First-principles data

## MnCaLi2Cl6 (space group R3)
r2SCAN+U results
opposite-spin valence band edge below the VBM: 0.70 eV
absolute difference between majority- and minority-spin CBM energies: 0.44 eV

## TaMg2LaO6(001) slab (space group P42/n), against: GaAs
band alignment (HSE06, as a correction to r2SCAN) results
remark: about 1.2 eV more on a face of like energy
HSE06 limiting barrier height from GaAs at the most stable surface: 0.80 eV